Computed values

With HSE06, we obtain for Mg4SeTe3 [R3m] a unit cell volume (hexagonal axes) of 760.9 Å³ and a number of formula units Z of 3.
Calculations on MgLuNi2P2 [P-3m1] with r²SCAN+rVV10 yield a unit cell volume (6 atoms) of 90.40 Å³ and a volume per atom of 15.07 Å³.
With r²SCAN, we obtain for Ga6As2PSb3 [P31m] a unit cell volume (12 atoms) of 303.7 Å³.
Calculations on WCo3In2 [P4/mmm] with HSE06 yield a unit cell volume (6 atoms) of 83.50 Å³.
With PBE, we obtain for Sn2GeSi [R3m] a unit cell volume (hexagonal axes) of 352.9 Å³, a number of formula units Z of 3 and a volume per atom of 29.41 Å³.
Calculations on diamond cubic Si with PBE yield a unit cell volume (8 atoms) of 163.7 Å³.
With r²SCAN+rVV10, we obtain for Na2Bi4O7 [P-1] a unit cell volume of 478.9 Å³, a number of formula units Z of 2 and a volume per atom of 18.42 Å³.
Calculations on Cs2Rh3S4 [Fmmm] with r²SCAN+rVV10 yield a unit cell volume (Z = 4) of 904.0 Å³.